SnSc3 (No. 221) was studied in PBEsol, where its unit-cell volume (Z = 1) equals 87.87 Å³. Within HSE06, MgZrCo (Cmcm) is found to have a cell volume of 220.9 Å³ and a number of formula units Z of 4. neptunium bismuthide (NpBi) (No. 225) was studied in r2SCAN+rVV10, where its unit cell volume equals 268.0 Å³ and its number of atoms in the cell equals 8. Within PBE, Mn2Sr2O5 (No. 55) is found to have a unit cell volume (Z = 2) of 228.6 Å³. Zn2LiNaRb2Se4 (No. 21) was studied in vdW-DF2, where its conventional cell volume equals 558.8 Å³ and its number of atoms in the cell equals 20. Within r²SCAN, AuYSrSe2S (No. 6) is found to have a cell volume (Z = 2) of 305.6 Å³. Within r2SCAN-L, BePbSb2 (I-42d) is found to have a unit cell volume of 472.3 Å³ and a number of atoms in the cell of 16. Within r²SCAN, KGe3TaO9 (P-6c2) is found to have a unit cell volume of 432.3 Å³ and a number of formula units Z of 2.